Simulation summary

monoclinic Ba2CuGaS4 (P21/m) was studied in r2SCAN meta-GGA, where its abs(C_Q) for Ga equals 0.490 MHz and its maximum gallium nuclear quadrupole resonance (NQR) frequency equals 0.267 MHz.
An oxygen interstitial in trigonal ordered Ge0.5Si0.5O2 (P3121) (at the defect's most favorable μ limit) was studied in r2SCAN with HSE06 band edges, where its defect formation energy at mid-gap equals 3.16 eV.
Within r2SCAN meta-GGA, tetragonal FeBON (P4/nmm) is found to have an optical absorption per unit volume of a small spherical particle in water between 400 and 700 nm of 12 μm²/μm³ and an optical absorption per unit volume of a small spherical particle in water between 700 and 1350 nm of 3.7 μm²/μm³.
orthorhombic YIr2Al5 (Immm) was studied in r2SCAN meta-GGA, where its mean Bader atomic volume of yttrium equals 16.5 Å3, its mean Bader atomic volume of iridium equals 38.6 Å3 and its mean Bader atomic volume of aluminum equals 9.5 Å3.
Within r2SCAN + SOC, KZnAs (P63/mmc) (remark: The undoped crystal's own electrons and holes change the coefficient by 10 μV/K or more up to 10¹⁸ per cm³ at 900 K, and the second set's often at heavier doping and lower temperature too. Those values hang on the gap, and on giving electrons and holes the same relaxation time. r2SCAN usually makes a gap too narrow. HSE06 gives these bands a gap of 1.15 eV) is found to have a thermopower S (undoped, a direction, 600 K) of -372 μV K⁻¹, a thermopower S (undoped, a direction, 900 K) of -255 μV K⁻¹, an intrinsic Seebeck coefficient along the c axis at 600 K of -721 μV K⁻¹ and an intrinsic Seebeck coefficient along the c axis at 900 K of -536 μV K⁻¹.
Within HSE06 hybrid DFT, a (110)-oriented surface of monoclinic Sc8RuCu2 (C2/m) (13.4 Å thin film) is found to have an average DOS within approximately ±0.2 eV of the Fermi level of 0.573 states/eV per atom.
Within B3LYP, ZnS2 (Pa-3) is found to have a cell parameter a of 6.078 Å. Experiment gives ZnS2 (Pa-3) a = 5.954 Å (pyrite, synthesized under high pressure).
RbPuO3Cl (P21/m) was studied in r2SCAN meta-GGA, where its b-axis hole mass m_h,b equals 11 m0.
Within r2SCAN+rVV10 shifted to the HSE06 gap, La2Br5 (P21/m) is found to have a calculated energy difference ΔE (absorption onset minus band gap) of 0.18 eV, a direct optical absorption onset E_onset at 10 μm⁻¹ of 1.50 eV, an α at 589 nm (direct transitions only) of 6.7 per μm and a η_max of an ideal 0.5 μm thick solar cell (direct transitions only) of 26.3 %.
cubic Ba6Ga2NF (Fm-3m) was studied in r2SCAN+rVV10, where its real part of the dielectric function at 633 nm equals 1.5 and its ε_2 at 633 nm equals 9.9.
Within r2SCAN+U, triclinic CoMnP2O7 (P1) (at T = 300 K) is found to have a frequency below which phonons contribute 90% of κ_L of 366 cm^-1.
Within r2SCAN meta-GGA, cubic ZrOS (at T = 300 K) is found to have a median mean free path Λ of thermal energy carriers of 36 nm, a v_median of heat-carrying phonons of 3.1 km s⁻¹ and a median lifetime of heat-carrying phonons of 12 ps.
hexagonal Ca2Mg2CuP3 (P63/mmc) was studied in r2SCAN meta-GGA, where its phonon contribution to the Helmholtz free energy (T = 50 K) equals 41 meV/atom, its phonon contribution to the Helmholtz free energy (T = 100 K) equals 39 meV/atom, its phonon contribution to the Helmholtz free energy (T = 200 K) equals 25 meV/atom, its phonon contribution to the Helmholtz free energy (T = 298 K) equals 2 meV/atom, its phonon contribution to the Helmholtz free energy (T = 600 K) equals -111 meV/atom and its phonon contribution to the Helmholtz free energy (T = 1000 K) equals -319 meV/atom.
Within HSE06 hybrid DFT, a molybdenum-for-zirconium substitution in tetragonal ZrO2 is found to have an ε(+1/+2) − E_v of 2.73 eV, an E_c − ε(+1/+2) of 2.98 eV, an ε(0/+1) − E_v of 3.01 eV, an E_c − ε(0/+1) of 2.70 eV, an ε(-1/0) − E_v of 4.87 eV and an E_c − ε(-1/0) of 0.85 eV.
Within r2SCAN meta-GGA, SrCeSiO5 (C2/c) is found to have an average volume per atom of 15 Å³ per atom.
Within r2SCAN meta-GGA, orthorhombic Ag5BS4 (Pmmn) is found to have an optical absorption per unit volume of a small spherical particle in water between 400 and 700 nm of 7.8 μm²/μm³ and an optical absorption per unit volume of a small spherical particle in water between 700 and 1350 nm of 1.9 μm²/μm³.